First-principles data

Formula & Symmetry & Case & Method & Result \\
\hline
monoclinic AlAs$_{2}$Ga$_{2}$InN$_{2}$ & Pm & +4.5% (001) biaxial strain, out-of-plane dimension fixed & HSE06 & calculated E$_{g}$ (direct) 0.328 eV; strain energy 52.44 meV atom⁻¹; avg. in-plane stress (+ = tension) 9.821 GPa \\
InGaAl4Sb6 & P3m1 & - & HSE06 & calculated E$_{g}$ (direct) 0.784 eV \\
rhombohedral CaF$_{2}$N$_{2}$Sr$_{3}$ & R$\bar{3}$m & - & HSE06 & calculated E$_{g}$ (direct) 2.404 eV \\
InSb5Te9 & Cm & - & HSE06+D3 & calculated E$_{g}$ (direct) 0.727 eV \\